{"formula": "SnGe7Te8", "sg": "R3m", "case": "(11-20) surface, ending in SnGe3Te4 over Ge4Te4, from the bulk band edges", "xc": "r2SCAN+rVV10", "surface electron affinity [eV]": 4.1}
{"formula": "hexagonal MgTe (10-10)/monoclinic Zn3Mo2O9 (101), lattice match 2", "xc": "r2SCAN+rVV10", "work of separation [J/m²]": 0.859, "shortest distance across [Å]": 1.94, "interface dipole [eV]": 0.0826}